Calculated properties

Compound & Functional & Remark & n(633 nm) \\
\hline
a-In0.5Zn0.28Sn0.22Ox & r²SCAN with HSE06's shift & a learned potential made the glass & 2.122 \\
a-Zn0.58Ga0.33In0.09Ox & r²SCAN with HSE06's shift & a learned potential made the glass & 1.998 \\
a-In0.57Al0.35Zn0.08O1.46 & r²SCAN with HSE06's shift & a learned potential made the glass & 1.964 \\
a-Zn0.63Ga0.2In0.17Ox & r²SCAN with HSE06's shift & a learned potential made the glass & 2.061 \\
a-Ga0.37In0.33Sn0.3Ox & r²SCAN with HSE06's shift & a learned potential made the glass & 2.017 \\
amorphous silicon-carbon-hydrogen (48 at.% Si, 38 at.% C and 14 at.% H, 2.254 g/cm3) & r²SCAN with HSE06's shift & a learned potential made the glass; this method failed a lab check: refractive index & 2.765 \\
amorphous In81Ge10Mg9 oxide & r²SCAN with HSE06's shift & a learned potential made the glass & 2.073 \\
amorphous In60Ga35Sn5 oxide & r²SCAN with HSE06's shift & a learned potential made the glass & 2.074 \\
amorphous 36.6SnO$_2$–31.2ZnO–24.7HfO$_2$–7.5Ga$_2$O$_3$ (mol%) & r²SCAN with HSE06's shift & a learned potential made the glass & 2.022 \\
a-B-Si-N (23 at.% Si and 19 at.% N, balance B, 2.611 g/cm3) & r²SCAN with HSE06's shift & a learned potential made the glass; this method failed a lab check: refractive index & 3.226 \\
a-Sn0.53Zn0.47Ox & r²SCAN with HSE06's shift & a learned potential made the glass & 2.067 \\
a-Sn0.42Zn0.4Ga0.18O1.51 & r²SCAN with HSE06's shift & a learned potential made the glass & 2.040 \\
a-Si-N-C (31 at.% N and 15 at.% C, balance Si, 2.552 g/cm3) & r²SCAN with HSE06's shift & a learned potential made the glass; this method failed a lab check: refractive index & 2.754 \\
amorphous In69Zn31 oxide & r²SCAN with HSE06's shift & a learned potential made the glass & 2.160 \\
a-Zn0.37In0.35Si0.28O1.45 & r²SCAN with HSE06's shift & a learned potential made the glass & 1.880 \\